Simulation summary

Formula, Space group, Method, Remark, ΔEf [eV per atom]
Y₆C₃S₂, "C2/m, #12", r²SCAN, -, -1.23
Cs3ScSe3, C2/m, r2SCAN+rVV10, -, -1.66
BaPd₆Ga₄, "P6̄m2, #187", r²SCAN, -, -0.70
OsBeSi, I4mm, r²SCAN, -, -0.51
ThCr2Si2-type RbCo2Se2, I4/mmm, r²SCAN, -, -0.60
V₂W₇, "P3̄m1, #164", MS2, doubtful: it includes the strain energy of another functional's geometry, -0.10
Rb₂MnI₂Br₄, "I4/mmm, #139", r2SCAN+U+rVV10, -, -1.21
RaAmTa2O7, Immm, r²SCAN, -, -3.23